Crystal & Space group & System & Functional & ω at 50% κ$_{ph}$ accumulation (100 nm grains) [cm⁻¹] & ω at 90% κ$_{ph}$ accumulation (100 nm grains) [cm⁻¹] \\
\hline
TiRhBi & F-43m & at 600 K & DFT (r2SCAN) & 63 & 109 \\